{"compound": "monoclinic Sc₅Ni intermetallic", "space_group": "C2/m", "method": "r2SCAN", "intraband plasma frequency [eV]": 2.64, "RMS Fermi velocity [×10⁵ m/s]": 2.65, "product of electrical resistivity ρ and carrier mean free path λ [×10⁻¹⁶ Ω m²]": 20.4, "lowest Drude plasma frequency [eV]": 2.13, "maximum plasma frequency [eV]": 3.11, "ρλ product along the best axis [×10⁻¹⁶ Ω m²]": 15.1}